[r²SCAN shifted to the HSE06 gap] La₂CN₃I (Cmmm): calculated onset above band gap = 0.76 eV, onset of direct absorption at 10 per μm = 4.02 eV, direct absorption at 589 nm = 0.00 per μm, efficiency of an ideal solar cell 0.5 μm thick by direct absorption = 1.8 %